## Hf2O8SiTi (space group Pm, no. 6)
DFT-PBEsol results
unit-cell volume: 129.7 Å³
number of formula units Z: 1
volume per atom: 10.81 Å³

## F6GeHg2 (space group P-1, no. 2)
r²SCAN+rVV10 results
cell volume: 136.0 Å³
number of atoms in the cell: 9
volume per atom: 15.11 Å³

## anatase-type O2Zr
DFT (LDA) results
unit cell volume (Z = 4): 167.8 Å³

## ordered Ge0.75Si0.25 (space group P3m1, no. 156)
PET-OMat-S (machine-learned potential) results
cell volume V (8 atoms): 183.2 Å³

## AsGaIn2P2 (space group Cc, no. 9)
DFT-r2SCAN results
unit cell volume (24 atoms): 590.4 Å³
volume per atom: 24.60 Å³

## C52H46S4 (space group P-1)
rVV10 results
volume of the unit cell (Z = 1): 1055 Å³

## Cd2MgTe3 (space group P3m1, no. 156)
DFT-PBE results
conventional cell volume (6 atoms): 213.8 Å³

## HgF2 (space group Fm-3m)
DFT-r2SCAN results
unit cell volume: 170.8 Å³
number of atoms in the cell: 12